{"formula": "trigonal Ba2SrTe3", "sg": "P-3m1", "case": "at 600 K", "xc": "r2SCAN+rVV10", "cubic forces at classical thermal displacements percent of harmonic": 28, "four phonon percent of heat carrying phonons scattering": 24, "tunnelling percent of conductivity": 7}
{"formula": "Nb2CTeSe", "sg": "P3m1", "xc": "r2SCAN+rVV10", "mean interband ε2 from 800 to 2500 nm": 30}
{"formula": "monoclinic Ta2Mo4Ga3C3", "sg": "C2/c", "xc": "r2SCAN", "field gradient Vzz (Ta) [×10²¹ V/m²]": 5.75, "field gradient's asymmetry (Ta)": 0.19, "quadrupole coupling size (Ta) [MHz]": 441, "highest NQR line (Ta) [MHz]": 94.1}
{"formula": "triclinic CaAs3", "sg": "P-1", "xc": "r2SCAN+SOC", "remark": "The undoped crystal's own electrons and holes change the coefficient by 10 μV/K or more up to 10¹⁹ per cm³ at 300 K, up to 10²⁰ at 600 K and up to 10²⁰ at 900 K, and the second set's often at heavier doping and lower temperature too. Those values, of which some even have their sign reversed, hang on the overlap, and on giving electrons and holes the same relaxation time. r2SCAN can close a real gap", "undoped Seebeck coefficient (300 K) [μV/K]": 8, "undoped Seebeck coefficient (600 K) [μV/K]": -1, "undoped Seebeck coefficient (900 K) [μV/K]": -19}
{"formula": "orthorhombic Sr2ZnO3", "sg": "Pnma", "case": "Zn on the Sr site (Zn_Sr), site 4c at 0.22 0.25 0.95", "xc": "r2SCAN with HSE06 band edges", "unpaired electrons (charge +1)": 1, "unpaired electrons (charge 0)": 0.00, "unpaired electrons (charge -1)": 1, "unpaired electrons (charge -2)": 0.00}
{"formula": "CaAgZn2", "sg": "Cmcm", "xc": "r2SCAN", "shear modulus [GPa]": 20.8, "Young's modulus [GPa]": 55.9, "Poisson ratio": 0.35, "density [g/cm³]": 5.87, "hydrostatic bulk modulus [GPa]": 60.4, "universal anisotropy index": 0.43}
{"formula": "orthorhombic BaSrTa2O7", "sg": "Immm", "case": "at 600 K", "xc": "r2SCAN", "lattice thermal conductivity within one 100 nm grain (a) [W/(m K)]": 3.1, "lattice thermal conductivity within one 100 nm grain (b) [W/(m K)]": 2.6, "lattice thermal conductivity within one 100 nm grain (c) [W/(m K)]": 1.1}
{"formula": "Pb6STe5", "sg": "C2/m", "xc": "MACE-MPA-0 (machine-learned potential)", "formation energy [eV/atom]": -0.44}
{"formula": "orthorhombic Hf2Fe2Ir4CoNi3Ga4", "sg": "Fmm2", "xc": "MACE-MPA-0 (machine-learned potential)", "formation energy [eV/atom]": -0.45}
{"formula": "orthorhombic ScMnGa2", "sg": "Cmcm", "xc": "r2SCAN", "quadrupole coupling size (Mn) [MHz]": 17.8, "highest NQR line (Mn) [MHz]": 4.79, "field gradient Vzz (Ga) [×10²¹ V/m²]": 5.31, "field gradient's asymmetry (Ga)": 0.27, "quadrupole coupling size (Ga) [MHz]": 21.9, "highest NQR line (Ga) [MHz]": 11.1}
{"formula": "tetragonal NiPd2Pt", "sg": "P4/mmm", "xc": "r2SCAN", "colour CIELAB (L*)": 89, "colour CIELAB (a*)": -1, "colour CIELAB (b*)": 5, "colour CIELAB (C*)": 6}
{"formula": "rhombohedral Ni3TiSn2(PO4)6", "sg": "R3", "xc": "r2SCAN+U", "hole mass (in the ab plane) [m_e]": 13, "hole mass (along c) [m_e]": 11}